When Sr2Zn4Ga3Si (P-4m2) is calculated with DFT (r2SCAN), the ρλ along the worst axis is 26.3 ×10⁻¹⁶ Ω m². We ran DFT (r2SCAN) on Zr9Mo4Si (P63/mmc) and found that its ρλ along the worst axis is 44.9 ×10⁻¹⁶ Ω m². We ran DFT (r2SCAN) on CrGa2Sb2 (Ibam) and found that its ρλ along the worst axis is 288 ×10⁻¹⁶ Ω m². We ran DFT (r2SCAN) on Zn3Ga2Al2 (P-1) and found that its ρλ along the worst axis is 12.7 ×10⁻¹⁶ Ω m².